AgCuZn2 (space group Pmmn) | PET-OMat-S (machine-learned potential) | conventional cell volume (8 atoms): 116.9 Å³
ZrCuSiAs (space group P4/nmm) | DFT-r2SCAN | unit-cell volume: 129.4 Å³ | number of formula units Z: 2 | volume per atom: 16.17 Å³